At the r²SCAN level, Ir3Zr5H (P63/mcm) shows a conventional cell volume of 310.5 Å³, a number of formula units Z of 2 and a volume per atom of 17.25 Å³.
According to r²SCAN, HfSnGe4Si2O16 (Cm) has a unit cell volume of 463.4 Å³, a number of atoms in the cell of 48 and a volume per atom of 9.653 Å³.
At the GGA-PBEsol level, ZnSnSSe (P4/mmm) shows a volume of the unit cell of 84.01 Å³ and a number of atoms in the cell of 4.
At the r²SCAN level, NaIO3 (Pm-3m) shows a cell volume V of 69.58 Å³ and a number of formula units Z of 1.
At the PET-OMat-S (machine-learned potential) level, HfSb2 (I4/mmm) shows a conventional cell volume (6 atoms) of 138.2 Å³ and a volume per atom of 23.04 Å³.
According to r²SCAN, Sr4NaGeSe4 (P-4) has a cell volume of 1205 Å³ and a number of formula units Z of 4.
According to SevenNet-0 (machine-learned potential), HfSn2GeN4 (Cm) has a cell volume V (16 atoms) of 255.6 Å³.
At the SevenNet-0+D3(BJ) (machine-learned potential) level, InB6N7 (Fmm2) shows a unit cell volume of 570.8 Å³ and a number of formula units Z of 4.
At the LDA level, RuPbO3 (Pm-3m) shows a conventional cell volume (Z = 1) of 59.18 Å³ and a volume per atom of 11.84 Å³.
At the r2SCAN+rVV10 level, Mg10Bi2Te7 (C2) shows a cell volume of 1249 Å³, a number of formula units Z of 2 and a volume per atom of 32.88 Å³.
At the r²SCAN level, CdCuLiGeS4 (I-4) shows a volume of the conventional unit cell (16 atoms) of 330.7 Å³.
According to r2SCAN-L, NiTiSi2 (P4/nmm) has a conventional cell volume (8 atoms) of 106.8 Å³ and a volume per atom of 13.35 Å³.
According to RPBE, Pb5S2I6 (C2/m) (remark: it relaxed far from the starting structure) has a volume of the unit cell of 1237 Å³, a number of formula units Z of 2 and a volume per atom of 47.56 Å³.
According to PET-OMat-S+D3(BJ) (machine-learned potential), FeTeS (Pmn21) has a unit cell volume of 100.5 Å³ and a number of atoms in the cell of 6.
According to PET-OMat-S (machine-learned potential), NaSi2 (P4132) has a unit cell volume of 262.8 Å³ and a number of atoms in the cell of 12.
According to SevenNet-0+D3(BJ) (machine-learned potential), TiHfMgSrO6 (Pmm2) has a unit cell volume of 132.1 Å³ and a number of formula units Z of 1.
According to r2SCAN+rVV10, RuLaGe3 (I4mm) has a volume of the unit cell (Z = 2) of 197.2 Å³.
According to PET-MAD-S 1.6 (machine-learned potential), Li2Co3TaO8 (R-3m) has a unit-cell volume (hexagonal axes) of 404.0 Å³, a number of atoms in the cell of 42 and a volume per atom of 9.620 Å³.
At the r²SCAN level, Sc4As3P (Cmmm) shows a cell volume V of 321.3 Å³ and a number of formula units Z of 2.
According to r²SCAN, AlAuS2 (P2/c) has a cell volume V of 150.5 Å³ and a number of formula units Z of 2.
At the GGA-PBEsol level, In3Cd2NaBa6 (Immm) shows a cell volume (Z = 2) of 887.7 Å³.
At the HSE level, InPdSr (Pnma) shows a conventional cell volume (Z = 4) of 301.5 Å³.
At the HSE level, RbLi2Bi (Fm-3m) shows a volume of the unit cell of 425.2 Å³ and a number of atoms in the cell of 16.
According to LDA, RuP4 (C2221) has a unit cell volume (Z = 4) of 300.3 Å³.
At the PET-OMat-S (machine-learned potential) level, Ni3Ge (I4/mmm) shows a volume of the unit cell of 91.05 Å³ and a number of formula units Z of 2.
At the GGA-PBE level, WZrO4 (Pc) shows a unit cell volume (Z = 2) of 135.1 Å³ and a volume per atom of 11.25 Å³.
At the r²SCAN level, NiOsY2Ge4 (Amm2) shows a conventional cell volume of 297.5 Å³ and a number of atoms in the cell of 16.
At the r²SCAN level, AlZn2Ti3 (P4/mmm) shows a unit cell volume (Z = 1) of 92.71 Å³ and a volume per atom of 15.45 Å³.
According to r²SCAN, ZrAg2Sr2S5 (C2/m) has a volume of the conventional unit cell (20 atoms) of 451.0 Å³.
According to r2SCAN+rVV10, Zn2Mg9As4Te5 (I-4m2) has a unit cell volume (40 atoms) of 1106 Å³.
According to r2SCAN+rVV10, ScTe5 (Fmm2) has a volume of the unit cell (Z = 4) of 832.3 Å³.
At the r2SCAN+rVV10 level, NbBiSrO5 (Pnma) shows a cell volume V (Z = 4) of 442.6 Å³.